First-principles data

| formula | space group | method | unit cell volume (30 atoms) [Å³] |
|---|---|---|---|
| HfV2Ta6C6 | Immm | PET-OMAD-S (machine-learned potential) | 370.4 |